When C<sub>7</sub>H<sub>4</sub>O<sub>3</sub>Pb in P2<sub>1</sub>/c is calculated with r²SCAN+rVV10, the average Bader charge of Pb is 1.48 e, the average Bader charge of H is 0.05 e, the average Bader charge of C is 0.30 e and the average Bader charge of O is -1.26 e. We ran r2SCAN on Ga<sub>4</sub>SiO<sub>8</sub> in C2/m and found that its average Bader charge of Ga is 1.99 e, its average Bader charge of Si is 3.31 e and its average Bader charge of O is -1.41 e. When HfTa<sub>5</sub>C<sub>4</sub> in C2/m is calculated with r2SCAN, the average Bader charge of Hf is 1.98 e, the average Bader charge of Ta is 1.24 e and the average Bader charge of C is -2.05 e. When platinum cobaltate in R-3m is calculated with r²SCAN+U, the average Bader charge of Co is 1.49 e, the average Bader charge of Pt is 0.49 e and the average Bader charge of O is -0.99 e. We ran r²SCAN+rVV10 on KSb in P212121 and found that its average Bader charge of K is 0.76 e and its average Bader charge of Sb is -0.76 e. We ran r2SCAN on Zr<sub>4</sub>InSnC<sub>2</sub> in P-6m2 and found that its average Bader charge of Zr is 1.60 e, its average Bader charge of In is -0.96 e, its average Bader charge of Sn is -0.99 e and its average Bader charge of C is -2.23 e. When Rb<sub>2</sub>KRuOF<sub>5</sub> in I4mm is calculated with r2SCAN, the average Bader charge of Rb is 0.91 e, the average Bader charge of K is 0.88 e, the average Bader charge of Ru is 1.98 e, the average Bader charge of O is -0.93 e and the average Bader charge of F is -0.75 e. We ran r2SCAN on Co2NiZn8 in Immm and found that its average Bader charge of Co is -0.16 e, its average Bader charge of Ni is -0.35 e and its average Bader charge of Zn is 0.08 e. We ran r2SCAN on CaMgInGa in F-43m and found that its average Bader charge of Ca is 1.27 e, its average Bader charge of Mg is 1.45 e, its average Bader charge of In is -1.46 e and its average Bader charge of Ga is -1.26 e. We ran r²SCAN+rVV10 on C<sub>9</sub>H<sub>10</sub>N<sub>6</sub>O<sub>9</sub>Zn in P-1 and found that its average Bader charge of Zn is 1.39 e, its average Bader charge of C is 0.45 e, its average Bader charge of O is -0.79 e, its average Bader charge of N is -0.19 e and its average Bader charge of H is 0.29 e. We ran r2SCAN on Sr<sub>3</sub>CaMg<sub>3</sub> in Cmmm and found that its average Bader charge of Sr is 1.08 e, its average Bader charge of Ca is 1.04 e and its average Bader charge of Mg is -1.43 e. We ran r²SCAN+rVV10 on KTl<sub>2</sub>InBr<sub>4</sub> in P2/m and found that its average Bader charge of K is 0.84 e, its average Bader charge of Tl is 0.67 e, its average Bader charge of In is 0.72 e and its average Bader charge of Br is -0.72 e.